DFT results

crystal; space group; case; theory; remark; result
Zr2MnNi2; Immm; -; r²SCAN; -; "hull distance 32 meV per atom; energy of cohesion 5.13 eV atom⁻¹; density of states at the Fermi energy 0.87 per eV per atom; γ_bare 10.20 mJ/(mol K²); ρ 7.30 g/cm3"
PdTiTeO₆; P3̄1c; -; r²SCAN; -; "CV at 50 K 22.5 J/(mol K); CV at 100 K 62.1 J/(mol K); CV at 200 K 126.9 J/(mol K); CV at 298 K 165.6 J/(mol K); CV at 600 K 206.1 J/(mol K); CV at 1000 K 217.8 J/(mol K)"
Mo₃FePtN; P2₁3; -; r²SCAN; -; "hull distance 0.0 meV per atom; energy of cohesion 5.67 eV atom⁻¹; density of states at the Fermi energy 0.58 per eV per atom; γ_bare 8.16 mJ/(mol K²); ρ 11.76 g/cm3; heat of formation with spin-orbit effects included -0.330 eV atom⁻¹"
Cr₅B₃; I4/mcm; -; r²SCAN; -; "hull distance 39 meV per atom; energy of cohesion 4.78 eV atom⁻¹; density of states at the Fermi energy 0.70 per eV per atom; γ_bare 13.12 mJ/(mol K²); ρ 6.73 g/cm3"
melt-quenched amorphous Zr₀.₄₂Al₀.₃Hf₀.₂₈O₁.₅₉N₀.₁₈; -; -; r2SCAN+rVV10; a learned potential made the glass; "phonon entropy Sph (T = 300 K) 2.13 k_B per atom; zero-point vibrational energy 74.2 meV per atom"
ZrNiRuIn; F-43m; -; r²SCAN; -; "hull distance 80 meV per atom; energy of cohesion 5.16 eV atom⁻¹; density of states at the Fermi energy 0.59 per eV per atom; γ_bare 5.60 mJ/(mol K²); ρ 9.32 g/cm3"
VSn₂Se₆; C2/m; +3% uniaxial strain parallel to [010]; PBEsol+DMFT; -; linear specific heat coefficient γ 35.208 mJ/(mol K²)
Li8HgGa2; R-3m; -; r²SCAN; -; "hull distance 10 meV per atom; energy of cohesion 1.98 eV atom⁻¹; density of states at the Fermi energy 0.35 per eV per atom; γ_bare 9.0 mJ/(mol K²); ρ 3.68 g/cm3; heat of formation with spin-orbit effects included -0.287 eV atom⁻¹"
ZrCu2; I4/mmm; -; r²SCAN; -; "hull distance 68 meV per atom; energy of cohesion 4.61 eV atom⁻¹; density of states at the Fermi energy 0.37 per eV per atom; γ_bare 2.61 mJ/(mol K²); ρ 7.93 g/cm3"
La₁₂MgNi₅; Immm; -; r²SCAN; -; "hull distance 5 meV per atom; energy of cohesion 4.21 eV atom⁻¹; density of states at the Fermi energy 0.91 per eV per atom; γ_bare 38.5 mJ/(mol K²); ρ 6.25 g/cm3"
FeSi₆₄; P4̄3m; -; r²SCAN; -; "vib. entropy (50 K) 46 J/(mol K); vib. entropy (100 K) 254 J/(mol K); vib. entropy (200 K) 774 J/(mol K); vib. entropy (298 K) 1235 J/(mol K); vib. entropy (600 K) 2236 J/(mol K); vib. entropy (1000 K) 3029 J/(mol K)"
Sr₂TiIrO₆; C2/m; -; r²SCAN; -; "vib. entropy (50 K) 15 J/(mol K); vib. entropy (100 K) 59 J/(mol K); vib. entropy (200 K) 149 J/(mol K); vib. entropy (298 K) 223 J/(mol K); vib. entropy (600 K) 378 J/(mol K); vib. entropy (1000 K) 500 J/(mol K)"
DyMnO3; Pnma; -; r2SCAN+U; -; "vib. entropy (50 K) 6.5 J/(mol K); vib. entropy (100 K) 24.0 J/(mol K); vib. entropy (200 K) 64.5 J/(mol K); vib. entropy (298 K) 99.5 J/(mol K); vib. entropy (600 K) 176.0 J/(mol K); vib. entropy (1000 K) 237.0 J/(mol K)"
TiNb₂Mo; P4/mmm; -; r²SCAN; -; "hull distance 42 meV per atom; energy of cohesion 5.83 eV atom⁻¹; density of states at the Fermi energy 1.21 per eV per atom; γ_bare 11.36 mJ/(mol K²); ρ 7.99 g/cm3"
HfZrBiP; P3̄m1; -; r²SCAN; -; "hull distance 0.0 meV per atom; energy of cohesion 5.45 eV atom⁻¹; density of states at the Fermi energy 0.25 per eV per atom; γ_bare 2.32 mJ/(mol K²); ρ 9.78 g/cm3; heat of formation with spin-orbit effects included -1.008 eV atom⁻¹"
CoPdPt₂O₆; Cmmm; -; r2SCAN+U; -; "vib. entropy (50 K) 10 J/(mol K); vib. entropy (100 K) 42 J/(mol K); vib. entropy (200 K) 112 J/(mol K); vib. entropy (298 K) 176 J/(mol K); vib. entropy (600 K) 321 J/(mol K); vib. entropy (1000 K) 441 J/(mol K)"
VSn2PtSe8; P3m1; +1.6% uniaxial strain along [0001], other dimensions held; PBEsol+DMFT; -; linear specific heat coefficient γ 62.62 mJ/(mol K²)
La₃Mg₂Pd₄; C2/m; -; r²SCAN; -; "hull distance 35 meV per atom; energy of cohesion 4.23 eV atom⁻¹; density of states at the Fermi energy 0.63 per eV per atom; γ_bare 13.41 mJ/(mol K²); ρ 6.96 g/cm3"
AuSb₂Se; C2/m; -; r²SCAN; -; "hull distance 110 meV per atom; energy of cohesion 2.80 eV atom⁻¹; density of states at the Fermi energy 0.50 per eV per atom; γ_bare 4.76 mJ/(mol K²); ρ 8.84 g/cm3; heat of formation with spin-orbit effects included -0.054 eV atom⁻¹"
Ni3In7 with Fe on 1 of 6 Ni sites and Pb on 4 of 14 In sites; -; -; r²SCAN; it fails the test of stability; "volume change relative to the constituent elements -8.39 %; formation energy relative to the pure elements -0.0297 eV/atom; signed distance to the convex hull of competing phases (negative if stable) 0.11 eV/atom"
Mo2CrRuN4; P-3m1; -; PBEsol+DMFT; -; linear specific heat coefficient γ 24.944 mJ/(mol K²)
Ag6TaVS8; P-4m2; -; r2SCAN+rVV10; -; "CV at 50 K 136 J/(mol K); CV at 100 K 230 J/(mol K); CV at 200 K 328 J/(mol K); CV at 298 K 363 J/(mol K); CV at 600 K 389 J/(mol K); CV at 1000 K 395 J/(mol K)"
C3H5NS2; P-1; -; r2SCAN+rVV10; -; "CV at 50 K 35 J/(mol K); CV at 100 K 58 J/(mol K); CV at 200 K 84 J/(mol K); CV at 298 K 110 J/(mol K); CV at 600 K 173 J/(mol K); CV at 1000 K 214 J/(mol K)"
YRuO3; Pnma; +0.8% biaxial strain in the (010) plane; PBEsol+DMFT; -; linear specific heat coefficient γ 50.25 mJ/(mol K²)